Simulation summary

Bi4Ge3O12 (I4/mmm, no. 139)
functional: MACE-MPA-0+D3(BJ) (machine-learned potential)
volume of the conventional unit cell: 464.6 Å³
number of atoms in the cell: 38
volume per atom: 12.23 Å³